First-principles data

formula, symmetry, functional, r2SCAN electronic dielectric constant
HgGe4Te5, "P3m1, No. 156", r²SCAN, 35.19